MnW<sub>4</sub>Si<sub>2</sub> [Cmme]
functional: r²SCAN
cell volume V (Z = 4): 391.2 Å³

Pt<sub>2</sub>MgNa [P4/mmm]
functional: GGA-PBE
volume of the unit cell: 68.36 Å³
number of atoms in the cell: 4